Computed values

HSE06+BSE gives silver nitrate [R-3c] (sheared by +3% between the [0001] and [11-20] axes) a binding energy of the lowest direct exciton of 1.444 eV and an energy of the lowest bright exciton of 2.806 eV. r2SCAN shifted to the HSE06 gap+SOC gives CsF4H2Tl [I422] a refractive index at long wavelengths of 1.59, an electronic permittivity of 2.54, a refractive index at 589 nm of 1.61, a birefringence at long wavelengths of 0.000, a birefringence at 589 nm of 0.000 and a Abbe number of 43. r²SCAN predicts that the sodium neptunium niobium nitride Na3Np2NbN6 [P-1] has a cohesive energy of 5.00 eV/atom, a density of 7.22 g/cm³ and a formation energy with spin-orbit coupling of -1.101 eV/atom. r2SCAN with HSE06 band edges gives Al on Mg's site in CaMg3SiN4 [I41/a] (site 16f at 0.03 0.09 0.56) a unpaired electrons (charge +1) of 0.00 and a unpaired electrons (charge 0) of 1. r²SCAN gives zinc-blende beryllium selenide [F-43m] a bulk modulus of 80 GPa. In the lab, it shows a bulk modulus of 92.2 GPa. r²SCAN gives intermetallic BaNiAl4 [Pmma] an interband ε2 (3 eV) of 16 and an interband ε2 (5 eV) of 6.6. r2SCAN+rVV10 with HSE06 band edges predicts that interstitial Te in silver copper aluminum telluride AgCuAl2Te4 [I-4] (in the growth limit that most favours this defect) (remark: further charges may be stable) has a formation energy with Fermi level at valence band top (charge +2) of 2.15 eV, a formation energy with Fermi level at valence band top (charge +1) of 1.76 eV, a formation energy with Fermi level at valence band top (charge 0) of 2.09 eV, a formation energy with Fermi level at valence band top (charge -1) of 4.10 eV and a formation energy with Fermi level at valence band top (charge -2) of 5.96 eV. r²SCAN gives Hf3Pd2N [Cmmm] a nearest neighbours (Hf–N) of 2.27 Å and a nearest neighbours (Hf–Pd) of 2.60 Å.